DFT results

| crystal | symmetry | method | rigidity modulus [GPa] | Young's modulus [GPa] | negative ratio of transverse to axial strain | mass per unit volume [g/cm3] | hydrostatic bulk modulus [GPa] | universal anisotropy index A^U |
|---|---|---|---|---|---|---|---|---|
| BiInS3 | P21/m | r2SCAN+rVV10 | 22.2 | 56.5 | 0.27 | 5.61 | 37.3 | 1.1 |
| CaY2Te3 | P-3m1 | r2SCAN+rVV10 | 24.9 | 65.1 | 0.31 | 5.58 | 56.9 | 4.4 |
| C18H28FeN14O2Se2 | P-1 | r2SCAN+rVV10 | 7.6 | 19.8 | 0.31 | 1.84 | 17.3 | 3.0 |
| HoCoGa | Pnma | DFT-r2SCAN | 47.8 | 120 | 0.26 | 9.18 | 82.5 | 0.25 |